DFT results

hexagonal SnSiC2 (P63mc), neutral vacant Si site (Va_Si), 32-atom supercell by PBE (remark: doubtful: the cell, or its vacuum, may be too small for this result) → mean outward shift of the defect site's first shell of neighbours 0.237 Å, largest shift of a host atom 1.034 Å
monoclinic PZT 50/50 (Pm), neutral vacant O site (Va_O) (next to 2 Ti), 30-atom supercell by r2SCAN → mean outward shift of the defect site's first shell of neighbours 0.199 Å, largest shift of a host atom 0.251 Å
Sn7Si (P3m1), neutral Sn vacancy (site 6 of 7), 32-atom cell by r2SCAN → mean outward shift of the defect site's first shell of neighbours -0.324 Å, largest shift of a host atom 0.499 Å
hexagonal Mo3WN4 (P-6m2), neutral vacant N site (Va_N) (next to 6 Mo), 32-atom supercell by PBE → mean outward shift of the defect site's first shell of neighbours -0.008 Å, largest shift of a host atom 0.066 Å
orthorhombic Mo3WTe8 (Pmm2), neutral vacant Te site (Va_Te) (site 3 of 4), 24-atom supercell by rVV10 → mean outward shift of the defect site's first shell of neighbours -0.087 Å, largest shift of a host atom 0.103 Å
triclinic Na3K3B2S6 (P-1), neutral vacant Na site (Va_Na) (8-fold site), 28-atom supercell by PBEsol → mean outward shift of the defect site's first shell of neighbours 0.088 Å, largest shift of a host atom 0.576 Å
monoclinic Ga2InP2As (Cm), neutral vacant As site (Va_As), 36-atom supercell by r2SCAN → mean outward shift of the defect site's first shell of neighbours -0.158 Å, largest shift of a host atom 0.666 Å